Crystal, Functional, Bulk elastic modulus [GPa], experiment
NaCl-type scandium antimonide, PBEsol, 72, bulk modulus = 58 GPa